{"compound": "Pd2K3RbC4", "space_group": "P3m1", "method": "r²SCAN+rVV10", "cell volume V [Å³]": 240.3, "number of formula units Z": 1}
{"compound": "InKCl3", "space_group": "R3", "method": "GGA-PBEsol", "cell volume V (hexagonal axes) [Å³]": 919.2, "number of formula units Z": 6}
{"compound": "InPtLa", "space_group": "P-62m", "method": "r²SCAN", "cell volume V [Å³]": 216.1, "number of atoms in the cell": 9}
{"compound": "AlGaInP3", "space_group": "Pmm2", "method": "r²SCAN", "cell volume V [Å³]": 264.1, "number of formula units Z": 2}
{"compound": "Ca2SrS3", "space_group": "P-3m1", "method": "LDA", "cell volume V (Z = 1) [Å³]": 137.9, "volume per atom [Å³]": 22.99}
{"compound": "GaIn3Se4", "space_group": "I422", "method": "PET-MAD-S 1.6 (machine-learned potential)", "cell volume V [Å³]": 434.8, "number of formula units Z": 2, "volume per atom [Å³]": 27.17}
{"compound": "CuBO2", "space_group": "I-42d", "method": "r²SCAN+U", "cell volume V (Z = 4) [Å³]": 128.8}
{"compound": "SnCuMg2", "space_group": "F-43m", "method": "PET-MAD-S 1.6 (machine-learned potential)", "cell volume V [Å³]": 303.1, "number of atoms in the cell": 16}